Calculated properties

At the r2SCAN level, A-type yttrium oxide shows a K$_{0}$ of 152 GPa. When Y2O3 (Ia-3) is measured, the bulk modulus is 145 GPa.